Computed values

r2SCAN predicts that MoCo2Ru (Pmm2) has a cell volume of 50.12 Å³ and a number of atoms in the cell of 4. r2SCAN+rVV10 gives KEuGeS4 (P21) a cell volume of 358.0 Å³, a number of atoms in the cell of 14 and a volume per atom of 25.57 Å³. r2SCAN+rVV10 predicts that NpPdBi (F-43m) has a cell volume (Z = 4) of 309.4 Å³ and a volume per atom of 25.78 Å³. r2SCAN predicts that BaMo2O6 (C2/m) has a cell volume of 742.0 Å³ and a number of atoms in the cell of 54. HSE06 gives Ac4Si3 (I-43d) a cell volume (Z = 4) of 918.7 Å³. r2SCAN gives Cu3V(PO4)4 (Pm) a cell volume (Z = 1) of 266.6 Å³. MEAM (force field) predicts that AlNi (C2/m) (remark: doubtful: it relaxed to a cell whose proportions differ from the given one's by over 8%) has a cell volume (Z = 10) of 260.3 Å³. PBE+U gives Sr3Cr2InO8 (Pmm2) a cell volume of 186.8 Å³, a number of formula units Z of 1 and a volume per atom of 13.34 Å³. PBEsol predicts that MgGa2SeSTe2 (P1) has a cell volume (7 atoms) of 191.8 Å³ and a volume per atom of 27.40 Å³. PBE+U predicts that GdNi9In2 (P4/mbm) has a cell volume of 328.6 Å³ and a number of atoms in the cell of 24. r2SCAN predicts that CsCdBr2Cl (P4/mmm) has a cell volume (Z = 1) of 162.1 Å³ and a volume per atom of 32.42 Å³. BEEF-vdW gives In4NAs2Sb (I-4) a cell volume of 441.1 Å³ and a number of atoms in the cell of 16. r2SCAN gives InB3P2Sb2 (R3m) a cell volume (hexagonal axes) of 437.2 Å³ and a number of formula units Z of 3. CHGNet 0.3.0 (machine-learned potential) predicts that In3AlP2As2 (P3m1) has a cell volume of 208.2 Å³ and a number of formula units Z of 1. LDA gives PtAu4 (Im-3m) a cell volume of 204.4 Å³ and a number of formula units Z of 2. r2SCAN predicts that NiAsSe (P213) has a cell volume (Z = 4) of 199.4 Å³. HSE06 gives TaV3C4 (Pm-3m) a cell volume (8 atoms) of 75.10 Å³. PBE predicts that rock-salt lanthanum monophosphide has a cell volume (8 atoms) of 223.1 Å³. PBEsol predicts that Ti2MoMn (Fm-3m) has a cell volume (Z = 4) of 227.2 Å³. r2SCAN predicts that WRu5 (P-62m) has a cell volume of 83.23 Å³, a number of formula units Z of 1 and a volume per atom of 13.87 Å³. r2SCAN gives Ni3Sn-type lanthanum trialuminide (P63/mmc) a cell volume (Z = 2) of 179.4 Å³ and a volume per atom of 22.42 Å³. r2SCAN predicts that In2GaAlPAs3 (Fmm2) has a cell volume of 1587 Å³ and a number of atoms in the cell of 64. r2SCAN+rVV10 gives BaMg3GeBiF (P-3m1) a cell volume of 353.6 Å³ and a number of formula units Z of 2. r2SCAN+rVV10 predicts that RbBr2Cl (P4mm) has a cell volume (Z = 1) of 152.4 Å³. r2SCAN+rVV10 gives disilver telluride (Fd-3m) a cell volume of 1796 Å³, a number of atoms in the cell of 72 and a volume per atom of 24.94 Å³. PBEsol predicts that Ca2AuN (Cmcm) has a cell volume (16 atoms) of 306.9 Å³. HSE06 gives Cs2ZnCdAs2 (P-4m2) a cell volume of 185.3 Å³ and a number of formula units Z of 1. r2SCAN+rVV10 gives sodium zinc antimonide (P4/nmm) a cell volume (Z = 2) of 142.9 Å³. r2SCAN+rVV10 predicts that KCaBi (P4/nmm) has a cell volume (6 atoms) of 239.8 Å³. PBE gives Ba2ScGaO4F2 (I4/mmm) a cell volume (Z = 2) of 283.9 Å³. PBEsol gives L10 PtNi a cell volume (Z = 1) of 25.47 Å³. r2SCAN+rVV10 predicts that Al3BP4 (R3m) has a cell volume (hexagonal axes, 24 atoms) of 439.4 Å³.